Simulation summary

Crystal	Symmetry	Functional	Result
NaLi2BrI2	I4/mmm	MS1	conventional cell volume (12 atoms) 328.5 Å³
TlMgLiF4	No. 107	DFT (LDA)	conventional cell volume (Z = 2) 199.2 Å³